Calculated properties

compound  space group  theory  remark  net magnetic moment [μB/formula unit]
YPt2Ni3  P6/mmm  DFT-HSE06  doubtful: the run may have ended in a false, metastable or unconverged electronic or spin state  2.39
NaV2Cl8  C2/m  r2SCAN+U+rVV10  -  3.00
La2MnFeO6  R-3  SCAN  -  7.00
(NH4)2BeF4  Pnma  r2SCAN+rVV10  -  0.00
Rb3Mg4Au3Sb2O12  C2/m  DFT-r2SCAN  -  0.00
NaTbO2  C2  DFT-r2SCAN  4f moments left out  0.00
Sc2Ni2Cl  P63/mmc  DFT-r2SCAN  -  0.00
Ce3Ni6Si2  Im-3m  DFT-r2SCAN  -  2.99